Computed values

crystal & symmetry & system & functional & result \\
\hline
MnRhAs$_2$ & #31 & - & r²SCAN + spin-orbit coupling & spin-only magnetisation 0.62 T \\
MnRhGeO$_6$ & #102 & - & r²SCAN+U shifted to the HSE06 gap & theoretical absorption onset relative to the band gap 0.03 eV; photon energy hν at the 10 per micron onset of direct absorption 1.51 eV; direct contribution to the absorption coefficient at 589 nm 12 per μm; ideal solar cell efficiency for a 0.5 μm thick absorber with direct absorption only 31.1 % \\
AgSnTe$_2$ & #123 & (110) slab & r²SCAN+rVV10 & surface formation energy 0.39 J m⁻² \\
KYCdSe$_3$ & #63 & - & r²SCAN+rVV10 & electron DOS effective mass 0.36 m_0; N$_c$ at 300 K 5.5e+18 per cm³; energy separation to the next conduction band 0.26 eV; hole effective mass m$_h$* 1.1 m_0; valence-band density-of-states effective mass 1.8 m_0; valence-band effective DOS at 300 K 5.9e+19 per cm³ \\
TiGe$_2$ on top of InP(001) & - & - & r2SCAN & interface energy 0.814 J m⁻² \\
Gd$_4$Ni$_6$Al$_{23}$ & #12 & - & r2SCAN & elastic tensor component C$_{44}$ 89.7 GPa; elastic tensor component C$_{55}$ 72.6 GPa; elastic tensor component C$_{66}$ 82.5 GPa; elastic tensor component C$_{15}$ -2.4 GPa; elastic tensor component C$_{25}$ 2.3 GPa; elastic tensor component C$_{35}$ 4.5 GPa \\
SrPbSe$_2$ & #123 & - & r²SCAN+rVV10 & magnetic moment per atom 0.00 Bohr magnetons per atom \\
MnPt$_5$Ga & #123 & - & r2SCAN & elastic tensor component C$_{11}$ 285 GPa; elastic tensor component C$_{12}$ 181 GPa; elastic tensor component C$_{13}$ 157 GPa; elastic tensor component C$_{33}$ 229 GPa; elastic tensor component C$_{44}$ 90.0 GPa; elastic tensor component C$_{66}$ 121 GPa \\